trigonal Co3Pt2O7 (P-3c1, trigonal) by r2SCAN meta-GGA → net magnetic moment μ 0.22 Bohr magnetons per atom
orthorhombic Ti3BO (Pnma, orthorhombic) by r2SCAN meta-GGA (remark: the magnetic order is undecided) → net magnetic moment μ 0.10 Bohr magnetons per atom
MgPtTeO6 (P-31c) by HSE06 hybrid DFT → net magnetic moment μ 0.00 Bohr magnetons per atom
monoclinic BaIn2F8 (C2/m, monoclinic) by r2SCAN meta-GGA → net magnetic moment μ 0.00 Bohr magnetons per atom
LiZrNTe (P3m1) by r2SCAN+rVV10 → net magnetic moment μ 0.00 Bohr magnetons per atom
rhombohedral SrBiF6 (R-3m, rhombohedral) by r2SCAN+rVV10 → net magnetic moment μ 0.11 Bohr magnetons per atom
ScCuSn (F-43m) by r2SCAN meta-GGA → net magnetic moment μ 0.00 Bohr magnetons per atom
rhombohedral CaY2P (R-3m, rhombohedral) by r2SCAN+rVV10 → net magnetic moment μ 0.00 Bohr magnetons per atom
triclinic Cu3Sn2O5 (P1, triclinic) by r2SCAN+rVV10 → net magnetic moment μ 0.00 Bohr magnetons per atom
rhombohedral Sr4RuO6 (R-3c, rhombohedral) by r2SCAN meta-GGA → net magnetic moment μ 0.00 Bohr magnetons per atom
hexagonal Ti4GeN3 (P6_3/mmc, hexagonal) by r2SCAN+rVV10 → net magnetic moment μ 0.00 Bohr magnetons per atom
monoclinic Sc3Ge2 (P2_1/c, monoclinic) by r2SCAN meta-GGA → net magnetic moment μ 0.00 Bohr magnetons per atom